Computed values

Compound, Space group, Functional, Result
Zr4MoRu3, P4/mmm, DFT (r2SCAN), states at the Fermi level per eV per atom of its element (Zr 4d) 0.32; states at the Fermi level per eV per atom of its element (Mo 4d) 1.37; states at the Fermi level per eV per atom of its element (Ru 4d) 0.28
hexagonal Ru3LuB2, #191, DFT (r2SCAN), states at the Fermi level per eV per atom of its element (Lu 5d) 0.13; states at the Fermi level per eV per atom of its element (Lu 4f) 0.007; states at the Fermi level per eV per atom of its element (Ru 4d) 1.01; states at the Fermi level per eV per atom of its element (B 2p) 0.12